DFT (r2SCAN) gives Os₂Hg₂O₇ in Fd3̄m, #227 an elastic shear modulus of 86.3 GPa, a Young's modulus E of 225 GPa, a lateral contraction ratio ν of 0.30, a density of 10.9 g/cm^3, an inverse volume compressibility of 192 GPa and a universal elastic anisotropy index of 0.15. r²SCAN + SOC gives holes in MgZnSnO4 in Imma a Seebeck coefficient α for a doping density of 1e+18/cm³ at 600 K of 825 μV/K, a Seebeck coefficient α for a doping density of 1e+19/cm³ at 600 K of 627 μV/K, a Seebeck coefficient α for a doping density of 1e+20/cm³ at 600 K of 429 μV/K and a Seebeck coefficient α for a doping density of 1e+21/cm³ at 600 K of 240 μV/K. DFT (r2SCAN) gives RbNbAs₂O₈ in C2/m, #12 an electron mass parallel to the b-axis of 0.67 m0, an electron effective mass along the a axis of 1.0 m0 and a me* (⊥ ab) of 49 m0. r²SCAN with HSE06 band edges predicts that a molybdenum-on-tantalum substitution in TaBaF₇ in Pa3̄, #205 (in the growth limit that most favours this defect) (remark: Its formation energy is below zero at every Fermi level, so either the crystal takes up this defect in bulk, or a competing phase that would limit it isn't listed) has a defect formation energy of the +1 charge state for EF at the valence band edge of -4.21 eV, a defect formation energy of the 0 charge state for EF at the valence band edge of -0.13 eV and a defect formation energy of the -1 charge state for EF at the valence band edge of 5.21 eV. r²SCAN+rVV10 predicts that C14H24Cl2N4O10 in P-1 has a calculated bandgap of 4.4 eV. DFT (r2SCAN) gives La3Au4Si4 in Immm a mean interband ε″ (800–2500 nm) of 25. r²SCAN+U gives Mn₃P₄O₁₄ in P1̄, #2 a formation energy relative to the convex hull of 54 meV atom⁻¹ and a density of 3.16 g/cm^3. DFT (r2SCAN) gives Tb₃PmS₆ in P2₁/m, #11 a density-of-states mass of conduction electrons of 0.88 m0, a NC (300 K) of 2.1e+19 cm^-3, an E_CB2 − E_CB1 of 0.58 eV, a hole mass of 0.75 m0, a mdh* of 1.0 m0 and an effective density of states for holes at T = 300 K of 2.6e+19 cm^-3. DFT (r2SCAN) gives Sb-121 Moessbauer spectrometry of half-Heusler ZnLiSb a Sb isomer shift relative to InSb of 1.51 mm/s and an eQV_zz(Sb) of 0.00 mm/s. hybrid DFT (HSE06) gives BiNaK₂ in F4̄3m, #216 a calculated smallest direct gap of 0.517 eV. DFT (r2SCAN) gives Bi₂Ir₅RhTi₂Hf₄Sb₄ in P4̄m2, #115 a total magnetic moment per atom of 0.0 Bohr magnetons per atom. hybrid DFT (HSE06) predicts that Na6TeO6 in R-3 has a calculated bandgap of 3.7 eV.